PBE gives TiSnBa2O6 (#123) a unit cell volume (Z = 1) of 138.0 Å³.